With HSE, we obtain for a neutral vacant platinum site (Va_Pt) (12-fold site) in YPt3P [Pm, no. 6] (30-atom cell) a density of states within about 0.4 eV of the Fermi level of 0.409 states/eV per atom. Calculations on Ti6MoAlC4 [P-6m2, no. 187] with HSE yield a density of states within about 0.4 eV of the Fermi level of 0.361 states/eV per atom. With r²SCAN, we obtain for GdScCu4 [Pnnm, no. 58] a density of states within about 0.4 eV of the Fermi level of 0.618 states/eV per atom, a spin polarisation near the Fermi level of 3.01 % and a largest spin moment on one atom of 6.891 μB. Calculations on a neutral O interstitial in BaBi4O6Br2 [I4/mmm] (26-atom cell) with DFT-LDA yield a density of states within about 0.4 eV of the Fermi level of 0.183 states/eV per atom.